DFT results

Within PET-MAD-S 1.6 (machine-learned potential), Zr5C2N3 in R-3m is found to have a unit cell volume (hexagonal axes, Z = 3) of 375.7 Å³.

Within MACE-MPA-0 (machine-learned potential), Ga₅AlP₄As₂ in P3m1, no. 156 is found to have a unit cell volume (Z = 1) of 260.8 Å³ and a volume per atom of 21.73 Å³.

RbPaS₃ in Pm3̄m, no. 221 was studied in HSEsol, where its unit cell volume equals 140.5 Å³ and its number of formula units Z equals 1.

LiScS₂ in R3̄m, no. 166 was studied in GGA-PBEsol, where its unit cell volume (hexagonal axes) equals 207.0 Å³ and its number of atoms in the cell equals 12.

Ti3ON in Imm2 was studied in r²SCAN, where its unit cell volume equals 112.0 Å³, its number of atoms in the cell equals 10 and its volume per atom equals 11.20 Å³.

PbSi₂O₅ in Pmn2₁, no. 31 was studied in r2SCAN+rVV10, where its unit cell volume equals 228.8 Å³ and its number of atoms in the cell equals 16.

Within GGA-PBEsol, MoTaC₂ in P3m1, no. 156 is found to have a unit cell volume (8 atoms) of 98.54 Å³.

Ba₄Ge₃S₉Cl₂ in P6₃, no. 173 was studied in GGA-PBEsol, where its unit cell volume (Z = 2) equals 984.6 Å³.

MgAl₂SiO₆ in Cmcm, no. 63 was studied in r²SCAN, where its unit cell volume (80 atoms) equals 742.4 Å³.

Within GGA-PBEsol, Hf₂TiVN₄ in R3̄m, no. 166 is found to have a unit cell volume (hexagonal axes) of 244.6 Å³ and a number of atoms in the cell of 24.

Within PET-OMat-S (machine-learned potential), Zr3Te2Se in R32 is found to have a unit cell volume (hexagonal axes, 18 atoms) of 413.4 Å³.

Within GGA-PBEsol, Ta₂Nb₃N₅ in P6̄m2, no. 187 is found to have a unit cell volume of 106.5 Å³ and a number of formula units Z of 1.

Within GGA-PBE, CsCrBr₂Cl₂ in C2/c, no. 15 is found to have a unit cell volume of 989.0 Å³ and a number of formula units Z of 4.

Within r²SCAN, Hf2AlSi3 in Amm2 is found to have a unit cell volume (12 atoms) of 198.0 Å³.

BaSr₂BPO₃ in P6₃mc, no. 186 was studied in GGA-PBEsol, where its unit cell volume (16 atoms) equals 311.8 Å³.

Within r²SCAN, MgAuAs in P6₃mc, no. 186 is found to have a unit cell volume (6 atoms) of 117.1 Å³ and a volume per atom of 19.51 Å³.

Y₂RhGa in Fm3̄m, no. 225 was studied in r2SCAN+rVV10, where its unit cell volume (Z = 4) equals 338.7 Å³.

SnPbSeTe in Pmm2, no. 25 was studied in GGA-PBEsol, where its unit cell volume equals 122.3 Å³, its number of atoms in the cell equals 4 and its volume per atom equals 30.59 Å³.

Within GGA-PBEsol, MoMnAs in P4/nmm, no. 129 is found to have a unit cell volume (6 atoms) of 90.13 Å³.

orthorhombic magnesium silicon nitride was studied in SevenNet-0+D3(BJ) (machine-learned potential), where its unit cell volume (Z = 4) equals 169.4 Å³ and its volume per atom equals 10.59 Å³.

Within GGA-PBEsol, YNiIn in C2/m, no. 12 is found to have a unit cell volume of 241.2 Å³, a number of formula units Z of 4 and a volume per atom of 20.10 Å³.

Rh₃Ga₂Al in P4/mmm, no. 123 was studied in AM05, where its unit cell volume (6 atoms) equals 79.66 Å³.

LaCdSbO in P4/nmm, no. 129 was studied in r²SCAN, where its unit cell volume (8 atoms) equals 185.2 Å³ and its volume per atom equals 23.15 Å³.

MgBeB4 in Cmmm was studied in r²SCAN, where its unit cell volume (24 atoms) equals 199.7 Å³.

D022 VPt₃ was studied in MEAM (force field), where its unit cell volume (8 atoms) equals 115.9 Å³ and its volume per atom equals 14.49 Å³.

Within MS0, C40 tungsten disilicide is found to have a unit cell volume (Z = 3) of 119.6 Å³ and a volume per atom of 13.29 Å³.

Within SevenNet-0 (machine-learned potential), LaScO₂S in Cmcm, no. 63 is found to have a unit cell volume (20 atoms) of 349.1 Å³.

Within r²SCAN, MoGa₂ in P6₃/mmc, no. 194 is found to have a unit cell volume of 198.9 Å³, a number of formula units Z of 4 and a volume per atom of 16.58 Å³.

thallium hexachlorostannate in I4/mmm, no. 139 was studied in r²SCAN, where its unit cell volume equals 503.4 Å³ and its number of formula units Z equals 2.

Within AM05, NaGaTe₂ in I4̄2d, no. 122 is found to have a unit cell volume (16 atoms) of 553.1 Å³.

Ag₂Au in P3̄m1, no. 164 was studied in PET-MAD-S 1.6 (machine-learned potential), where its unit cell volume (Z = 1) equals 52.60 Å³ and its volume per atom equals 17.53 Å³.

Within PET-OMat-S (machine-learned potential), TaCuNi in P63/mmc is found to have a unit cell volume (6 atoms) of 81.96 Å³.